{"compound": "RbCdGeP2", "space_group": "P-1", "method": "r²SCAN+rVV10 shifted to the HSE06 gap", "long-wavelength index of refraction": 2.85, "clamped-ion dielectric permittivity ε(∞)": 8.13, "real part of the complex refractive index at 589 nm": 3.31, "Δn(λ → ∞)": 0.308, "birefringence Δn at 589 nm": 0.508, "direct-transition absorption onset at α = 1 × 10⁴ cm⁻¹ [eV]": 2.02}
{"compound": "TaRuSrO6", "space_group": "P312, No. 149", "method": "r²SCAN shifted to the HSE06 gap", "long-wavelength index of refraction": 2.15, "clamped-ion dielectric permittivity ε(∞)": 4.61, "real part of the complex refractive index at 589 nm": 2.26, "Δn(λ → ∞)": 0.210, "birefringence Δn at 589 nm": 0.272, "Abbe coefficient": 11}
{"compound": "InLaNa2Cl6", "space_group": "R3, No. 146", "method": "r²SCAN+rVV10 shifted to the HSE06 gap", "long-wavelength index of refraction": 1.76, "clamped-ion dielectric permittivity ε(∞)": 3.11, "real part of the complex refractive index at 589 nm": 1.80, "Δn(λ → ∞)": 0.014, "birefringence Δn at 589 nm": 0.014, "Abbe coefficient": 27}
{"compound": "Cd3MnS4", "space_group": "P-43m", "method": "r²SCAN+rVV10 shifted to the HSE06 gap", "long-wavelength index of refraction": 2.28, "clamped-ion dielectric permittivity ε(∞)": 5.19, "real part of the complex refractive index at 589 nm": 2.43, "direct-transition absorption onset at α = 1 × 10⁴ cm⁻¹ [eV]": 2.38, "calculated energy difference ΔE (absorption onset minus band gap) [eV]": 0.04, "direct-transition absorption onset at α = 10 × 10⁴ cm⁻¹ [eV]": 3.83}
{"compound": "La3SbO7", "space_group": "P-1, No. 2", "method": "r²SCAN shifted to the HSE06 gap", "long-wavelength index of refraction": 1.97, "clamped-ion dielectric permittivity ε(∞)": 3.88, "real part of the complex refractive index at 589 nm": 2.01, "Δn(λ → ∞)": 0.010, "birefringence Δn at 589 nm": 0.011, "Abbe coefficient": 39}
{"compound": "Cr2SeSBr2", "space_group": "Pmm2, No. 25", "method": "r²SCAN+rVV10 shifted to the HSE06 gap", "long-wavelength index of refraction": 2.82, "clamped-ion dielectric permittivity ε(∞)": 7.94, "real part of the complex refractive index at 589 nm": 2.45, "Δn(λ → ∞)": 0.780, "birefringence Δn at 589 nm": 0.690, "direct-transition absorption onset at α = 1 × 10⁴ cm⁻¹ [eV]": 1.36}
{"compound": "Fr2AuOH", "space_group": "P21/m", "method": "r²SCAN+rVV10 shifted to the HSE06 gap", "long-wavelength index of refraction": 2.06, "clamped-ion dielectric permittivity ε(∞)": 4.25, "real part of the complex refractive index at 589 nm": 2.20, "Δn(λ → ∞)": 0.036, "birefringence Δn at 589 nm": 0.059, "Abbe coefficient": 8.9}
{"compound": "TaAg3Te4", "space_group": "P-43m, No. 215", "method": "r²SCAN+rVV10 shifted to the HSE06 gap", "long-wavelength index of refraction": 2.75, "clamped-ion dielectric permittivity ε(∞)": 7.57, "real part of the complex refractive index at 589 nm": 3.20, "direct-transition absorption onset at α = 1 × 10⁴ cm⁻¹ [eV]": 2.49, "calculated energy difference ΔE (absorption onset minus band gap) [eV]": 0.59, "direct-transition absorption onset at α = 10 × 10⁴ cm⁻¹ [eV]": 2.63}
{"compound": "LiCr5S8", "space_group": "Cm", "method": "r²SCAN shifted to the HSE06 gap", "long-wavelength index of refraction": 2.82, "clamped-ion dielectric permittivity ε(∞)": 7.97, "real part of the complex refractive index at 589 nm": 3.31, "Δn(λ → ∞)": 0.136, "birefringence Δn at 589 nm": 0.216, "direct-transition absorption onset at α = 1 × 10⁴ cm⁻¹ [eV]": 2.25}
{"compound": "YSmK2O4", "space_group": "P2/m, No. 10", "method": "r²SCAN shifted to the HSE06 gap", "long-wavelength index of refraction": 1.81, "clamped-ion dielectric permittivity ε(∞)": 3.28, "real part of the complex refractive index at 589 nm": 1.84, "Δn(λ → ∞)": 0.077, "birefringence Δn at 589 nm": 0.083, "Abbe coefficient": 40}
{"compound": "Rb3NpO4(OH)2·3H2O", "space_group": "C2/c, No. 15", "method": "r²SCAN shifted to the HSE06 gap + SOC", "long-wavelength index of refraction": 1.65, "clamped-ion dielectric permittivity ε(∞)": 2.73, "real part of the complex refractive index at 589 nm": 1.68, "Δn(λ → ∞)": 0.139, "birefringence Δn at 589 nm": 0.150, "Abbe coefficient": 36}
{"compound": "RuMn2Ra3O9", "space_group": "R3m, No. 160", "method": "r²SCAN+U shifted to the HSE06 gap", "long-wavelength index of refraction": 2.35, "clamped-ion dielectric permittivity ε(∞)": 5.50, "real part of the complex refractive index at 589 nm": 2.64, "Δn(λ → ∞)": 0.199, "birefringence Δn at 589 nm": 0.437, "direct-transition absorption onset at α = 1 × 10⁴ cm⁻¹ [eV]": 2.10}
{"compound": "Tl3Ca2PaS6", "space_group": "C2/m", "method": "r²SCAN+rVV10 shifted to the HSE06 gap", "long-wavelength index of refraction": 2.52, "clamped-ion dielectric permittivity ε(∞)": 6.33, "real part of the complex refractive index at 589 nm": 2.69, "Δn(λ → ∞)": 0.117, "birefringence Δn at 589 nm": 0.144, "direct-transition absorption onset at α = 1 × 10⁴ cm⁻¹ [eV]": 3.10}
{"compound": "Ba5B3O9Br", "space_group": "C2221, No. 20", "method": "r²SCAN shifted to the HSE06 gap", "long-wavelength index of refraction": 1.76, "clamped-ion dielectric permittivity ε(∞)": 3.08, "real part of the complex refractive index at 589 nm": 1.78, "Δn(λ → ∞)": 0.007, "birefringence Δn at 589 nm": 0.007, "Abbe coefficient": 51}
{"compound": "PaNaRb2Te4", "space_group": "P2/m, No. 10", "method": "r²SCAN+rVV10 shifted to the HSE06 gap", "long-wavelength index of refraction": 2.46, "clamped-ion dielectric permittivity ε(∞)": 6.07, "real part of the complex refractive index at 589 nm": 2.78, "Δn(λ → ∞)": 0.286, "birefringence Δn at 589 nm": 0.426, "direct-transition absorption onset at α = 1 × 10⁴ cm⁻¹ [eV]": 1.83}
{"compound": "C5H4LiNO3S", "space_group": "P-1, No. 2", "method": "r²SCAN+rVV10 shifted to the HSE06 gap", "long-wavelength index of refraction": 1.71, "clamped-ion dielectric permittivity ε(∞)": 2.92, "real part of the complex refractive index at 589 nm": 1.74, "Δn(λ → ∞)": 0.269, "birefringence Δn at 589 nm": 0.298, "Abbe coefficient": 30}